* MoW2Cl6 (Cmce, no. 64), interstitial H (H_i): r2SCAN+rVV10, against HSE06's band edges donor level below the CBM 1.74 eV, acceptor level above the VBM 2.09 eV, ionization energy of the deepest defect level, measured from the nearer band edge 1.74 eV, formation energy of H_i⁺ at the VBM 0.26 eV
* ZnBePo2 (I-42d, no. 122), interstitial H (H_i): r2SCAN, against HSE06's band edges donor level below the CBM 0.83 eV, acceptor level above the VBM 0.56 eV, ionization energy of the deepest defect level, measured from the nearer band edge 0.56 eV, formation energy of H_i⁺ at the VBM 1.44 eV
* TiSc2O5 (Cmc2_1, no. 36), interstitial F (F_i): r2SCAN, against HSE06's band edges donor level below the CBM 3.43 eV, ionization energy of the deepest defect level, measured from the nearer band edge 1.55 eV, acceptor level above the VBM 1.55 eV
* SiO2 (silicon(IV) oxide) (Pm-3m, no. 221), O vacancy (V_O): r2SCAN, against HSE06's band edges donor level below the CBM 6.16 eV, ionization energy of the deepest defect level, measured from the nearer band edge 1.22 eV
* ZnCu2SiSe2S2 (C2, no. 5), Mo substituting for Cu (Mo_Cu): r2SCAN, against HSE06's band edges donor level below the CBM 0.59 eV, acceptor level above the VBM 1.47 eV, peak emission energy E_em of the defect 1.04 eV
* chalcopyrite SnCdSb2, interstitial Cu (Cu_i): a hydrogen-like model (on r2SCAN+rVV10's band mass) (remark: a hydrogen-like estimate) donor level below the CBM 0.00 eV, ionization energy of the deepest defect level, measured from the nearer band edge 0.00 eV
* BeCd2O3 (Cmc2_1, no. 36), N substituting for O (N_O): r2SCAN, against HSE06's band edges donor level below the CBM 1.23 eV, ionization energy of the deepest defect level, measured from the nearer band edge 0.92 eV, acceptor level above the VBM 1.68 eV, classical capture barrier 0.57 eV, photon energy at the acceptor emission maximum 1.12 eV
* Ruddlesden–Popper Sr3Ti2O7 (I4/mmm), Rh on Ti's site: r2SCAN, against HSE06's band edges donor level below the CBM 2.09 eV, acceptor level above the VBM 1.66 eV, ionization energy of the deepest defect level, measured from the nearer band edge 1.66 eV
* Al2Sr2S5 (C2/c, no. 15), Fe substituting for Al (Fe_Al): r2SCAN, against HSE06's band edges donor level below the CBM 4.00 eV, acceptor level above the VBM 2.19 eV, ionization energy of the deepest defect level, measured from the nearer band edge 2.18 eV
* α-Ga4GeO8, Fe substituting for Ge (Fe_Ge): r2SCAN, against HSE06's band edges donor level below the CBM 2.96 eV, acceptor level above the VBM 2.49 eV, ionization energy of the deepest defect level, measured from the nearer band edge 1.76 eV
* β-ZnP2 (P21/c), Sn on P's site: r2SCAN, against HSE06's band edges donor level below the CBM 0.84 eV, acceptor level above the VBM 1.19 eV, ionization energy of the deepest defect level, measured from the nearer band edge 0.60 eV
* Ga4HgSb4Te (R3m, no. 160), interstitial Ca (Ca_i): a hydrogen-like model (on r2SCAN's band mass) (remark: a hydrogen-like estimate) donor level below the CBM 0.00 eV, ionization energy of the deepest defect level, measured from the nearer band edge 0.01 eV
* ScYS3 (R3c, no. 161), Mg substituting for Sc (Mg_Sc): r2SCAN, against HSE06's band edges donor level below the CBM 2.46 eV, dopant acceptor ionisation energy from the valence-band edge 0.55 eV
* PdSeS (P2_1/c, no. 14), interstitial H (H_i): r2SCAN+rVV10, against HSE06's band edges donor level below the CBM 0.41 eV, acceptor level above the VBM 0.42 eV, ionization energy of the deepest defect level, measured from the nearer band edge 0.41 eV, formation energy of H_i⁺ at the VBM 0.93 eV
* Hg3CdTe4 (P-43m), interstitial Zn: a hydrogen-like model (on r2SCAN+rVV10's band mass) (remark: a hydrogen-like estimate) donor level below the CBM 0.00 eV, ionization energy of the deepest defect level, measured from the nearer band edge 0.01 eV
* wurtzite BeO (P63mc), interstitial Si: r2SCAN, against HSE06's band edges donor level below the CBM 3.91 eV, acceptor level above the VBM 6.59 eV, ionization energy of the deepest defect level, measured from the nearer band edge 4.56 eV
* chalcopyrite ZnSiP2 (I-42d), interstitial H: r2SCAN, against HSE06's band edges donor level below the CBM 0.64 eV, ionization energy of the deepest defect level, measured from the nearer band edge 0.64 eV, acceptor level above the VBM 1.35 eV, formation energy of H_i⁺ at the VBM 0.71 eV
* luzonite (Cu3AsS4), Ni substituting for Cu (Ni_Cu): r2SCAN, against HSE06's band edges donor level below the CBM 0.22 eV, ionization energy of the deepest defect level, measured from the nearer band edge 0.22 eV, classical capture barrier 0.54 eV, photon energy at the acceptor emission maximum 0.42 eV
* AlZn2O2N (Cmc2_1, no. 36), Ag substituting for Al (Ag_Al): r2SCAN, against HSE06's band edges donor level below the CBM 2.00 eV, acceptor level above the VBM 1.98 eV, ionization energy of the deepest defect level, measured from the nearer band edge 1.33 eV
* Ag3RbS2 (C2/m, no. 12), interstitial H (H_i): r2SCAN, against HSE06's band edges donor level below the CBM 0.11 eV, ionization energy of the deepest defect level, measured from the nearer band edge 0.11 eV, acceptor level above the VBM 1.04 eV, formation energy of H_i⁺ at the VBM 0.47 eV
* TiOsO3 (R-3), N on O's site: r2SCAN+rVV10, against HSE06's band edges donor level below the CBM 0.71 eV, acceptor level above the VBM 0.94 eV, ionization energy of the deepest defect level, measured from the nearer band edge 0.71 eV, photon energy at the acceptor emission maximum 0.70 eV, classical capture barrier 0.49 eV
* AgGaTe2 (silver gallium ditelluride) (I-42d, no. 122), interstitial H (H_i): r2SCAN+rVV10, against HSE06's band edges donor level below the CBM 0.60 eV, acceptor level above the VBM 0.65 eV, ionization energy of the deepest defect level, measured from the nearer band edge 0.60 eV, formation energy of H_i⁺ at the VBM 1.28 eV